DFT results

* monoclinic As2Se3 (P21/c): r2SCAN+D4 work function difference ΔΦ between the two faces of a free-standing layer 0.00 eV